formula & space group & system & functional & result \\
\hline
tetragonal Cd$_{5}$OS$_{4}$ & I$\bar{4}$m2 & nitrogen substitutional on sulfur (N$_{\mathrm{S}}$), crystallographic site 4f, (x, y, z) = (0, 0.5, 0.66) & r²SCAN with HSE06 band edges & transition level above valence band (0/-1) 0.81 eV; transition level below conduction band (0/-1) 0.93 eV \\
tetragonal Cu$_{4}$ScS$_{4}$ & I$\bar{4}$2m & - & r2SCAN meta-GGA & states at the Fermi level 0.64 per eV per atom \\
triclinic BaAgF$_{6}$ & P$\bar{1}$ & - & r2SCAN meta-GGA & electron mass (at 6° from [110]) 4.1 m_e; electron mass (at 17° from [1−11]) 12 m_e \\
monoclinic InNb$_{3}$O$_{9}$ & P2$_{1}$ & - & r2SCAN meta-GGA & electronic permittivity 5.41; ionic permittivity 43.3; refractive index 2.33; birefringence 0.052; reflectance below the gap 0.159; electronic polarisability 22.4 Å³ per formula unit \\
Mg8RhPd2 & C2/m & - & r2SCAN meta-GGA & interband ε2 (0.5 eV) 94; interband ε2 (0.75 eV) 59; interband ε2 (1 eV) 35; interband ε2 (1.25 eV) 22; interband ε2 (1.5 eV) 15; interband ε2 (2 eV) 10 \\
hexagonal La$_{5}$Sb$_{3}$Br & P6$_{3}$/mcm & - & r²SCAN+rVV10 & states at Fermi level with spin-orbit coupling 0.59 per eV per atom \\
Zr2AtBr5 & Amm2 & - & r²SCAN shifted to the HSE06 gap + spin-orbit coupling & calculated onset above band gap 0.22 eV; onset of direct absorption at 10 per μm 1.16 eV; efficiency of an ideal solar cell 0.5 μm thick by direct absorption 21.7 % \\
monoclinic Ge$_{2}$P$_{3}$N & P2$_{1}$ & - & SCAN+rVV10 & density of states within about 0.4 eV of the Fermi level 0.141 states/eV per atom \\
orthorhombic ordered YP$_{0.75}$Sb$_{0.25}$ & Cmmm & - & DFT (PBEsol) & lowest optical phonon at the zone centre (negative if imaginary) 95.70 cm⁻¹ \\
sulvanite-type copper niobium selenide & - & - & r2SCAN meta-GGA & largest shear thickness coupling k2 1.0 %; largest clamped film e31f 0.14 C/m²; largest harvesting figure 0.3 GPa \\
orthorhombic Ti$_{2}$Nb$_{4}$Ge$_{5}$ & Ibam & - & r2SCAN meta-GGA & electrons per atom (filled shells, Ge 4p) 2.9; band centre from the Fermi level (filled shells, Ge 4p) -3.58 eV \\
Sc4Mo5C9 & P-6m2 & spin-orbit: if heavy & r²SCAN with the coupling to phonons & Sommerfeld coefficient γ in r2SCAN, with any correction for spin-orbit coupling 69.24 mJ/(mol K²) \\
orthorhombic Cu$_{8}$Ge$_{2}$As & Immm & - & r2SCAN meta-GGA & field gradient Vzz (Ge) 4.29 ×10²¹ V/m²; field gradient's asymmetry (Ge) 0.15; quadrupole coupling size (Ge) 20.3 MHz; highest NQR line (Ge) 3.38 MHz; field gradient Vzz (As) -8.35 ×10²¹ V/m²; field gradient's asymmetry (As) 0.44 \\
tetragonal Ti$_{4}$O$_{5}$ & I4/m & - & r²SCAN+U & shear modulus 100 GPa; Young's modulus 253 GPa \\
hexagonal Nd$_{3}$CuGeS$_{7}$ & P6$_{3}$ & - & r2SCAN meta-GGA & electronic permittivity 7.01; ionic permittivity 7.95; refractive index 2.65; birefringence 0.064; reflectance below the gap 0.204; electronic polarisability 41.9 Å³ per formula unit \\
tetragonal Mg$_{3}$Zr & P4/mmm & - & DFT-LDA & volume 21 Å³ per atom \\